DFT results

## Ca₂Ni₃Cu₄ (Fmmm)
DFT-r2SCAN results
imaginary part of the dielectric constant due to interband transitions at 0.5 eV: 83
imaginary part of the dielectric constant due to interband transitions at 0.75 eV: 55
imaginary part of the dielectric constant due to interband transitions at 1 eV: 36
imaginary part of the dielectric constant due to interband transitions at 1.25 eV: 29
imaginary part of the dielectric constant due to interband transitions at 1.5 eV: 26
imaginary part of the dielectric constant due to interband transitions at 2 eV: 16

## Sr₂Rh₄InGa₃ (P4̄m2)
DFT-r2SCAN results
worst-axis resistivity scaling figure of merit ρ0 × λ: 40.7 ×10⁻¹⁶ Ω m²

## BaNiCuSi (P6̄m2)
DFT-r2SCAN results
formation energy: -0.4 eV per atom

## HgGeSe (P2₁/m)
r2SCAN+rVV10 results
density of states at the Fermi level with spin-orbit coupling: 0.10 per eV per atom

## LaRhCuGaSn (P4/nmm)
DFT-r2SCAN results
unsigned quadrupole coupling constant (QCC) of Cu: 22.2 MHz
highest nuclear quadrupole resonance frequency of copper: 11.1 MHz
principal component of the electric field gradient at the gallium site: -3.72 ×10²¹ V/m²
Ga-site field-gradient asymmetry parameter: 0.00
unsigned quadrupole coupling constant (QCC) of Ga: 15.4 MHz
highest nuclear quadrupole resonance frequency of gallium: 7.68 MHz

## Fe5Al8 (I-43m), Au substituting for Al (12-fold site), 1 in 16
DFT-r2SCAN results
average DOS within approximately ±0.4 eV of the Fermi level: 0.451 states/eV per atom
electron spin polarization in an energy window around EF: -59.18 %
largest single-site spin moment (m_max): 2.269 μ_B

## K₂MgO₂ (Ibam)
DFT-r2SCAN results
magnetic moment: 0.0 μB per atom

## MnPtS₄ (C2/m), (100) surface plane, top layer 2 S, then MnPt, from the bulk band edges
r2SCAN+rVV10 results
surface IP: 6.0 eV

## La₃Ni₂N₆ (I4/mmm), at a pressure of 6 GPa
PBEsol+DMFT results
largest long-lived d-shell local moment in the paramagnetic state: 0.000 μ_B
largest equal-time local magnetic moment of any d shell: 1.108 μ_B
quasi-particle mass in units of the bare band mass: 1.035

## ilmenite nickel titanium oxide, Mo substitutional on Ti (Mo_Ti), x_Mo = 12.5%
DFT (LDA) results
remark: not the ground state; doubtful
total spin magnetic moment of the cell: 14 μ_B
largest single-site spin moment (m_max): 1.473 μ_B

## NaTl₃Ce₂S₆ (C2/m)
r2SCAN+rVV10 results
principal component of the electric field gradient at the sodium site: 0.36 ×10²¹ V/m²
Na-site field-gradient asymmetry parameter: 0.93
unsigned quadrupole coupling constant (QCC) of Na: 0.894 MHz
highest nuclear quadrupole resonance frequency of sodium: 0.507 MHz
principal component of the electric field gradient at the cerium site: 3.68 ×10²¹ V/m²
Ce-site field-gradient asymmetry parameter: 0.03

## NaBa₄Re₃O₁₂ (Im3̄m)
DFT-r2SCAN results
cell volume per atom: 14 Å³/atom

## anorthite (CaAl2Si2O8) (P-1), Li on Ca's site, site 2i at 0.19 0.08 0.08
DD-RSH-CAM results
remark: further charges may be stable
acceptor level (0/−) above Ev: 2.63 eV
acceptor level (0/−) below Ec: 6.84 eV

## CsRb2YCl6 (P21/c)
DFT-HSE06 results
theoretical band gap Eg: 6.6 eV

## Heusler Cu2HfAl (Fm-3m)
DFT-r2SCAN results
EPC constant λ: 0.33
relative contribution of the three lowest phonon branches to λ: 59 %
SC transition temperature (Tc): 0.00 K
Tc^aniso: 0.00 K
electronic heat capacity coefficient renormalised by electron-phonon coupling: 3.6 mJ/(K² mol of formula units)
N(EF) for both spins: 0.29 per eV per atom

## Ag2CuPO4 (P1), electrons
r2SCAN + spin-orbit coupling results
remark: The undoped crystal's own electrons and holes change the coefficient by 10 μV/K or more up to 10¹⁸ per cm³ at 600 K and up to 10¹⁹ at 900 K, and the second set's often at heavier doping and lower temperature too. Those values hang on the gap, and on giving electrons and holes the same relaxation time. r2SCAN usually makes a gap too narrow. HSE06 gives these bands a gap of 1.60 eV
Seebeck coefficient α for a doping density of 1e+18/cm³ at 900 K: -307 μV/K
Seebeck coefficient α for a doping density of 1e+19/cm³ at 900 K: -368 μV/K
Seebeck coefficient α for a doping density of 1e+20/cm³ at 900 K: -242 μV/K
Seebeck coefficient α for a doping density of 1e+21/cm³ at 900 K: -78 μV/K

## ordered Hg₀.₂₅Cd₀.₇₅Te (P4̄3m), (110) surface plane, top layer HgCdTe₂, then Cd₂Te₂, from the bulk band edges
r2SCAN+rVV10 results
surface IP: 5.4 eV

## Ta₄In (C2/m)
DFT-r2SCAN results
DOS at EF: 0.88 per eV per atom

## BaAl₂Te₄ (P4/nbm), (110) surface plane
r2SCAN+rVV10 results
surface energy γ: 0.4 J m-2

## Na₂TiWN₄ (I4̄)
MACE-MPA-0 (machine-learned potential) results
cell volume per atom: 15 Å³/atom

## Zr₂MoPt (Fm3̄m)
DFT-r2SCAN results
formation energy: -0.6 eV per atom

## In₃AlN₂Sb₂ (Pm)
MACE-MPA-0 (machine-learned potential) results
G_VRH: 19.32 GPa
Young's modulus E in the Hill approximation: 52.13 GPa
highest phonon frequency at q = 0 for the cell used in the calculation: 640.8 cm-1
polycrystalline Poisson's ratio ν (Hill average): 0.349
longitudinal wave velocity of the polycrystalline aggregate: 3.640 km/s
S-wave velocity of the polycrystalline material: 1.752 km/s

## Cs₂OsO₃ (P6₃/mmc), osmium-189 Mössbauer spectra
r2SCAN+rVV10 results
δ(Os) relative to the ¹⁸⁹Ir source: -2.62 mm/s

## AgAu₄Zn₃ (I4/mmm)
DFT-r2SCAN results
cell volume per atom: 16 Å³/atom

## FrAsH (C2/m)
r2SCAN+rVV10 shifted to the HSE06 gap results
refractive index (589 nm, 38° from c): 2.23
RI at 589 nm (along b): 2.37
RI at 589 nm (vibration direction 33° from a): 2.63

## NbZn₂Mg (P4/mmm)
MS2 results
remark: doubtful: it includes the strain energy of another functional's geometry
formation energy: -0.1 eV per atom

## Pu3BrCl7 (P3m1)
r2SCAN+rVV10 results
N_6d(EF) of Pu in states/(eV·Pu atom): 0.070
N_5f(EF) of Pu in states/(eV·Pu atom): 3.16
N_4p(EF) of Br in states/(eV·Br atom): 0.039
N_3p(EF) of Cl in states/(eV·Cl atom): 0.039

## La₂RuAgZn (P2₁/m)
DFT-r2SCAN results
stiffness matrix element C11: 53.3 GPa
stiffness matrix element C12: 49.8 GPa
stiffness matrix element C13: 47.7 GPa
stiffness matrix element C22: 82.7 GPa
stiffness matrix element C23: 40.2 GPa
stiffness matrix element C33: 65.4 GPa

## a-Si-Ca-O-N (cation ratio Si:Ca = 93:7, N/(N+O) = 0.18)
r2SCAN+rVV10 results
remark: a learned potential made the glass
specific heat capacity in the harmonic approximation at 500 K: 0.956 J g⁻¹ K⁻¹
specific heat capacity in the harmonic approximation at 600 K: 1.02 J g⁻¹ K⁻¹

## Y₄RuAg₃ (P4/mmm)
DFT-PBEsol results
formation energy: -0.3 eV per atom

## MgHf₃Co₄ (R3̄m)
DFT-r2SCAN results
average Mg Bader charge: 1.56 e
average Hf Bader charge: 1.37 e
average Co Bader charge: -1.42 e

## KP (potassium monophosphide) (P2₁2₁2₁), (001) surface plane, top layer K, then P, from the bulk band edges
DFT-HSE06 results
remark: The ionisation energy lies outside the usual range, so it may be wrong
surface IP: 1.8 eV